Simulation summary

V2Ni3 (space group Cmcm) was studied in PBEsol+DMFT, where its electronic heat capacity coefficient γ equals 29.565 mJ/(mol K²).
Within PBEsol+DMFT, gamma TiAl is found to have an electronic heat capacity coefficient γ of 5.434 mJ/(mol K²).